Computed values

Formula; Functional; Surface IE (semilocal DFT) [eV]; Semilocal electron affinity χ = E_vac − EC [eV]
(102)-oriented chalcopyrite CuGaTe2 surface; r2SCAN meta-GGA; 4.73; 4.01